Calculated properties

With HSE06, we obtain for rhombohedral BiNaTe<sub>2</sub> [R-3m] a theoretical minimum direct band gap of 1.85 eV.
With B3LYP, we obtain for monoclinic AsKSe<sub>2</sub> [Cc] (r2SCAN+rVV10 optimized structure) a theoretical minimum direct band gap of 2.78 eV.